First-principles data

We ran PBE+D3(BJ) on MgCdI4 (P21/m) and found that its unit-cell volume is 476.8 Å³, its number of formula units Z is 2 and its volume per atom is 39.73 Å³.
When PbAl2ZrO6 (No. 123) is calculated with DFT (PBEsol), the unit-cell volume is 101.3 Å³ and the number of atoms in the cell is 10.